First-principles data

TiCoNiRh (Pmmm) was studied in r²SCAN, where its E_hull equals 43 meV per atom, its cohesion energy equals 5.34 eV per atom, its electronic density of states at the Fermi level N(EF) equals 0.50 per eV per atom, its unrenormalised electronic heat capacity coefficient equals 4.72 mJ/(mol K²) and its crystal density equals 8.91 g/cm^3.
Within r²SCAN, ZnZr2 (Cmcm, orthorhombic) is found to have an E_hull of 57 meV per atom, a cohesion energy of 4.44 eV per atom, an electronic density of states at the Fermi level N(EF) of 0.73 per eV per atom, an unrenormalised electronic heat capacity coefficient of 5.16 mJ/(mol K²) and a crystal density of 6.86 g/cm^3.
BaSrAuP (F-43m) was studied in r²SCAN, where its lowest optical-branch frequency at the BZ center (negative for an imaginary mode) equals 68.59 1/cm, its average linear CTE at 300 K equals 17.95 ×10⁻⁶ K⁻¹, its mode-averaged Grüneisen parameter at T = 300 K equals 1.704, its molar heat capacity at constant pressure and 300 K equals 100.24 J/(mol K) and its entropy at 298.15 K equals 189.28 J/(mol K).
Within PBEsol+DMFT, a Co2SrGeP(100) slab (I4mm, tetragonal) (3.8 Å film) is found to have a linear specific heat coefficient γ of 9.940 mJ/(mol K²).